Calculated properties

CaNiMoO(PO4)2 (Pnma) by r²SCAN+U shifted to the HSE06 gap -> calculated absorption onset relative to the band gap 0.10 eV, E_onset (direct absorption, α = 10/μm) 3.91 eV, α_direct at λ = 589 nm 0.091 per μm, maximum theoretical PV efficiency for a 0.5-micrometer-thick absorber (direct absorption only) 9.9 %
Rb2TeSe2 (Imm2) by r²SCAN+rVV10 shifted to the HSE06 gap -> calculated absorption onset relative to the band gap 1.02 eV, E_onset (direct absorption, α = 10/μm) 2.59 eV, α_direct at λ = 589 nm 0.050 per μm, maximum theoretical PV efficiency for a 0.5-micrometer-thick absorber (direct absorption only) 9.4 %